First-principles data

Crystal; Theory; Result
GaSb(110) on top of CuInO2(01-12); r2SCAN+rVV10; "interfacial work of separation 1.05 J m⁻²; shortest interatomic distance across the interface 1.96 angstrom; interfacial dipole energy 0.367 eV"
LaTe(100) on top of Ta(100); r2SCAN+rVV10; "interfacial work of separation 2.03 J m⁻²; shortest interatomic distance across the interface 3.04 angstrom; work function of LaTe minus that of Ta -1.15 eV"